First-principles data

DFT (r2SCAN) predicts that InScO3 [P63/mmc] has a conduction-band density-of-states effective mass of 0.32 m_0, an electron effective density of states (Nc) at 300 K of 4.5e+18 per cm³, an energy separation to the next conduction band of 1.05 eV, a hole effective mass of 2.1 m_0, a valence band DOS mass of 7.1 m_0 and an effective density of states at the valence band edge at 300 K of 4.7e+20 per cm³. DFT (r2SCAN) gives Sn3Mg8Ge [Pm-3m] a conduction-band density-of-states effective mass of 1.2 m_0, an electron effective density of states (Nc) at 300 K of 3.3e+19 per cm³, an energy separation to the next conduction band of 0.00 eV, a hole effective mass of 0.30 m_0, a valence band DOS mass of 1.3 m_0 and an effective density of states at the valence band edge at 300 K of 3.9e+19 per cm³. r2SCAN+rVV10 predicts that Y3TeI7 [P3m1] has a conduction-band density-of-states effective mass of 3.5 m_0, an electron effective density of states (Nc) at 300 K of 1.6e+20 per cm³, an energy separation to the next conduction band of 0.00 eV, a hole effective mass of 1.2 m_0, a valence band DOS mass of 2.4 m_0 and an effective density of states at the valence band edge at 300 K of 9.1e+19 per cm³. DFT (r2SCAN) gives TiLa2CaO6 [P21/c] a conduction-band density-of-states effective mass of 2.3 m_0, an electron effective density of states (Nc) at 300 K of 8.8e+19 per cm³, an energy separation to the next conduction band of 0.00 eV, a hole effective mass of 4.1 m_0, a valence band DOS mass of 11 m_0 and an effective density of states at the valence band edge at 300 K of 9.1e+20 per cm³. DFT (r2SCAN) predicts that Rb2MgFeH6 [P-3m1] has a conduction-band density-of-states effective mass of 3.8 m_0, an electron effective density of states (Nc) at 300 K of 1.9e+20 per cm³, an energy separation to the next conduction band of 0.06 eV, a hole effective mass of 31 m_0, a valence band DOS mass of 34 m_0 and an effective density of states at the valence band edge at 300 K of 5.1e+21 per cm³. DFT (r2SCAN) predicts that langbeinite-type Be3Ca2Cs2F12 has a conduction-band density-of-states effective mass of 0.55 m_0, an electron effective density of states (Nc) at 300 K of 1e+19 per cm³, an energy separation to the next conduction band of 1.06 eV, a valence band DOS mass of 31 m_0, an effective density of states at the valence band edge at 300 K of 4.3e+21 per cm³ and a valence-band separation Ev1 − Ev2 of 0.00 eV. r2SCAN+rVV10 gives Mg2GeSe4 [I-42m] a conduction-band density-of-states effective mass of 0.76 m_0, an electron effective density of states (Nc) at 300 K of 1.7e+19 per cm³, an energy separation to the next conduction band of 1.39 eV, a hole effective mass of 2.0 m_0, a valence band DOS mass of 5.3 m_0 and an effective density of states at the valence band edge at 300 K of 3e+20 per cm³. r2SCAN+rVV10 gives C9H14N2O7 [P21] a conduction-band density-of-states effective mass of 7.1 m_0, an electron effective density of states (Nc) at 300 K of 4.8e+20 per cm³, an energy separation to the next conduction band of 0.00 eV, a hole effective mass of 36 m_0, a valence band DOS mass of 20 m_0 and an effective density of states at the valence band edge at 300 K of 2.2e+21 per cm³.